Simulation summary

Compound; Space group; Method; Remark; Result
MnGeB2O6; R-3; r2SCAN+U; -; "volume of the conventional unit cell (hexagonal axes) 276.0 Å³; number of formula units Z 3"
SnMg4GeO8; F-43m; r2SCAN meta-GGA; -; "volume of the conventional unit cell 596.3 Å³; number of formula units Z 4"
MgCu2-type Pt2Nd; -; vdW-DF-cx; -; "volume of the conventional unit cell 458.2 Å³; number of atoms in the cell 24; volume per atom 19.09 Å³"
kesterite-type ZnCu2GeTe4; -; vdW-DF3-opt2; -; volume of the conventional unit cell (16 atoms) 438.1 Å³
α-Ge3N4; -; r2SCAN meta-GGA; -; "volume of the conventional unit cell 348.2 Å³; number of atoms in the cell 28"
PtCo5MoTa; P4/mmm; DFT (PBEsol); -; "volume of the conventional unit cell (Z = 1) 96.38 Å³; volume per atom 12.05 Å³"
elpasolite ScNaRb2F6; -; r2SCAN meta-GGA; -; "volume of the conventional unit cell 629.2 Å³; number of formula units Z 4"
TiSc2O5; Pnma; r2SCAN meta-GGA; -; "volume of the conventional unit cell 356.2 Å³; number of formula units Z 4"
ordered Ga0.2Al0.8P; R3m; DFT (PBEsol); -; volume of the conventional unit cell (hexagonal axes, 30 atoms) 611.2 Å³
CoMo2; Fm-3m; EAM (force field); -; "volume of the conventional unit cell 205.4 Å³; number of atoms in the cell 12; volume per atom 17.12 Å³"
NiFe; Pm-3m; DFT (PBEsol); -; "volume of the conventional unit cell 22.28 Å³; number of atoms in the cell 2"
ordered Sn0.0625Ge0.125Si0.8125; P-42m; SG4; -; "volume of the conventional unit cell 334.4 Å³; number of atoms in the cell 16; volume per atom 20.90 Å³"
Bi4MnScCa2; P-4m2; RPBE; -; "volume of the conventional unit cell 244.9 Å³; number of formula units Z 1; volume per atom 30.61 Å³"
cubic perovskite AlYO3; Pm-3m; SevenNet-0 (machine-learned potential); -; "volume of the conventional unit cell 51.33 Å³; number of atoms in the cell 5"
In3Al3P5Bi; P3m1; r2SCAN meta-GGA; -; "volume of the conventional unit cell 295.4 Å³; number of atoms in the cell 12"
WMnC2; P63/mmc; r2SCAN meta-GGA; doubtful: a missing or small moment may come from starting with too little spin, or none; "volume of the conventional unit cell (Z = 2) 74.36 Å³; volume per atom 9.295 Å³"